DFT results

r²SCAN run on SbSiTe₃ (R3̄) finished: magnetic moment = 0.00 μB/formula unit
r²SCAN run on LiSc₂Pt₂ (P4/mbm) finished: magnetic moment = 0.00 μB/formula unit
r²SCAN run on AgVS₂ (P6₃/mmc) finished: magnetic moment = 0.00 μB/formula unit
r²SCAN run on TaWN₂ (C2/m) finished: magnetic moment = 0.00 μB/formula unit
r²SCAN run on Zr3Ir2Si (Fd-3m) finished: magnetic moment = 0.00 μB/formula unit
r2SCAN+U run on Bi2AlCrO6 (P21/c) finished: magnetic moment = 0.00 μB/formula unit
PBE run on RbAuO (Cmcm) finished: magnetic moment = 0.00 μB/formula unit
r²SCAN run on Ti₄MoCu₃ (P4/mmm) finished: magnetic moment = 0.00 μB/formula unit
r2SCAN+rVV10 run on RbCaCl₃ (rubidium calcium chloride) (Pnma) finished: magnetic moment = 0.00 μB/formula unit
r²SCAN run on Mg₃Al₂O₆ (R3̄m) finished: magnetic moment = 0.00 μB/formula unit
rev-vdW-DF2 run on TlOH·H₂O (Pc) finished: magnetic moment = 0.00 μB/formula unit
r²SCAN run on Ba₂W₃O₁₀ (C2/m) finished: magnetic moment = 0.00 μB/formula unit
r2SCAN+SOC run on Y₃TiN (Pm3̄m) (remark: doubtful; another spin order may be lower) finished: magnetic moment = 3.94 μB/formula unit
r²SCAN run on Fr₃YF₇ (Cm) finished: magnetic moment = 1.00 μB/formula unit
PBEsol run on Pb₂ZnReO₆ (Fm3̄m) finished: magnetic moment = 0.01 μB/formula unit
r²SCAN run on Ca₃Ta₂Si (P4/nmm) finished: magnetic moment = 0.00 μB/formula unit
PBE run on CaCu₅O₆ (P3m1) (remark: another spin order may be lower) finished: magnetic moment = 2.98 μB/formula unit
r²SCAN run on CoNi₃Si₈ (Cmmm) finished: magnetic moment = 0.00 μB/formula unit
HSE06 run on CsSc(SeO₄)₂ (P3̄m1) finished: magnetic moment = 0.00 μB/formula unit
r2SCAN+U+rVV10 run on RbVWBr₆ (P6̄m2) finished: magnetic moment = 0.00 μB/formula unit
r2SCANh run on K₂PtAs₂ (Cmcm) finished: magnetic moment = 0.00 μB/formula unit
r²SCAN run on Nb2FeNiSi2 (I-42d) finished: magnetic moment = 0.00 μB/formula unit
r²SCAN run on Ti₄CdC₃ (P6₃/mmc) finished: magnetic moment = 0.00 μB/formula unit
r2SCAN+D4 run on Sb₂O₃ (antimony trioxide) (Iba2) finished: magnetic moment = 0.00 μB/formula unit
r²SCAN run on Ti5Al7 (C2/m) finished: magnetic moment = 0.00 μB/formula unit
r²SCAN run on Cs2Zn3N2S (P21) finished: magnetic moment = 0.00 μB/formula unit
HSE06 run on Cd₂SeS (I4̄2d) finished: magnetic moment = 0.00 μB/formula unit
r²SCAN run on ThCuSiTe (P4/nmm) finished: magnetic moment = 0.00 μB/formula unit
LDA run on Ta₂MnFe (P4/mmm) finished: magnetic moment = 0.71 μB/formula unit
HSE06 run on CoPd₃ (Pm3̄m) finished: magnetic moment = 3.37 μB/formula unit
PBE run on Fe₃Al (triiron aluminide) (Fm3̄m) finished: magnetic moment = 6.07 μB/formula unit
PBE run on Na₂Ca₈Pb₃Bi₂ (I4/mmm) finished: magnetic moment = 0.00 μB/formula unit